Compound	Space group	Method	Result
Ba3SrTa2O9	P-3m1, trigonal	HSE06	electronic contribution to the dielectric constant 3.90; refr. index 1.97; n_max − n_min 0.053; reflectance in the transparent region below the gap 0.107; electronic dipole polarizability 27.4 Å³ per formula unit
Cr2VTe4	Cm	r2SCAN	intraband plasma frequency 1.65 eV; root mean square (RMS) electron velocity on the Fermi surface 2.60 ×10⁵ m/s; product of resistivity and mean free path 48.8 ×10⁻¹⁶ Ω m²; minimum plasma frequency 1.30 eV; ω_p,max 1.92 eV; ρ_0λ along the best axis 35.7 ×10⁻¹⁶ Ω m²